DFT results

Tc<sub>2</sub>Nb<sub>2</sub>C<sub>3</sub> (31-1) surface (C2/m) by GGA-PBEsol => work function 4.3 eV
Mo<sub>8</sub>Ti (010) surface (C2/m), 4.4 Å slab by HSE => work function 4.5 eV
CoPd, (10-10) film, about 9 Å thick ({211} on the underlying cubic axes), with Ir for the outermost Pd by GGA-PBEsol => work function 5.1 eV
C49 titanium disilicide (101) surface by r²SCAN => work function 4.2 eV; vs measured: TiSi2 (Fddd): work function = 4 eV
VBe4 (I4/mmm), (101) surface by r²SCAN => work function 4.5 eV
Ti<sub>3</sub>B<sub>2</sub> (110) surface (P4/mbm), 2 Ti termination above Ti by r²SCAN => work function 3.2 eV
SnPdY (10-10) surface (P-62m), Sn termination above Pd by r²SCAN => work function 4.6 eV
NiAs-type titanium monoantimonide (11-23) surface by r²SCAN => work function 4.3 eV
AlFe<sub>3</sub>Tb<sub>2</sub> (10-12) surface (P6<sub>3</sub>/mmc) by r²SCAN => work function 3.0 eV
Zr3Pd4P3 (Pnma), (102) surface by r²SCAN => work function 4.1 eV
Sn<sub>3</sub>Pd<sub>2</sub>Ca<sub>3</sub> (010) surface (C2/m), 4.6 Å slab by GGA-PBEsol => work function 3.5 eV
Al<sub>2</sub>Zn<sub>2</sub>Ba (112) surface (I4/mmm), Zn termination above BaAl<sub>2</sub> by r²SCAN => work function 3.1 eV